Simulation summary

We ran r²SCAN on ordered Ta0.25Nb0.75Zn2 in P3m1 and found that its ρλ along the worst axis is 32.9 ×10⁻¹⁶ Ω m².
When SrPa4O10 in I4/mmm is calculated with r²SCAN, the ρλ along the worst axis is 283 ×10⁻¹⁶ Ω m² and the transport spin polarization is 99 %.
We ran r²SCAN on Zr2VNi4As4 in Pm and found that its ρλ along the worst axis is 78.5 ×10⁻¹⁶ Ω m² and its transport spin polarization is 40 %.
We ran r²SCAN on Ca2Mg5Ag3 in Cmc21 and found that its ρλ along the worst axis is 24.5 ×10⁻¹⁶ Ω m².
We ran r²SCAN on LaMnNiGe2 in I-4m2 and found that its ρλ along the worst axis is 25.0 ×10⁻¹⁶ Ω m² and its transport spin polarization is 80 %.
When Ni6Zn2Al in P-62m is calculated with r²SCAN, the ρλ along the worst axis is 13.2 ×10⁻¹⁶ Ω m².
We ran r²SCAN on FeRu3Al4 in I4/mmm and found that its ρλ along the worst axis is 14.5 ×10⁻¹⁶ Ω m².
We ran r²SCAN on Ca2PtGe in Amm2 and found that its ρλ along the worst axis is 64.9 ×10⁻¹⁶ Ω m².